| crystal | space group | theory | remark | calculated least direct gap [eV] |
|---|---|---|---|---|
| LiY2CuTe4 | Pmc21 | DFT-HSE06 | - | 1.68 |
| ErOBr | R-3m | r2SCAN+rVV10 | 4f levels left out | 4.48 |